Calculated properties

With r2SCAN, we obtain for B2CS in I-42d a total magnetic moment of 0.00 μB/formula unit. Calculations on In5Hg6 in P4/mmm with r2SCAN yield a magnetic moment per formula unit of 0.00 μB.